DFT results

[DFT-PBE] GeSiO4 (P-421m): volume of the unit cell = 106.5 Å³, number of atoms in the cell = 12
[DFT-r2SCAN] monoclinic O2Zr: conventional cell volume (Z = 4) = 141.7 Å³
[PET-OMAD-S (machine-learned potential)] AgAuZn4Zr2 (Amm2, orthorhombic): cell volume V = 263.7 Å³, number of formula units Z = 2, volume per atom = 16.48 Å³
[Stillinger-Weber (force field)] Cd2Hg4SSe5 (P1, triclinic): unit cell volume = 329.6 Å³, number of formula units Z = 1, volume per atom = 27.47 Å³
[N12] diamond (C): conventional cell volume (8 atoms) = 44.10 Å³, volume per atom = 5.513 Å³
[DFT-r2SCAN] NiSbSr (Pnma, orthorhombic): unit cell volume = 274.9 Å³, number of formula units Z = 4
[DFT-r2SCAN] MoN (P-6m2, hexagonal): volume of the conventional unit cell (Z = 5) = 100.2 Å³
[PET-OMAD-S (machine-learned potential)] Pt5Se4 (P21/c, monoclinic): volume of the unit cell = 330.0 Å³, number of formula units Z = 2, volume per atom = 18.33 Å³
[HSE06+D3(BJ)] C9H3I2NO2S (C2/c, monoclinic): conventional cell volume = 2130 Å³, number of atoms in the cell = 144
[r2SCAN+U] NiF3 (P6/mmm): unit cell volume = 163.7 Å³, number of formula units Z = 3
[SevenNet-0 (machine-learned potential)] CsKS2 (Imm2, orthorhombic): unit cell volume = 323.8 Å³, number of formula units Z = 2, volume per atom = 40.48 Å³
[DFT-PBEsol] BBa2GaK2O6 (Cm, monoclinic): cell volume (Z = 2) = 398.9 Å³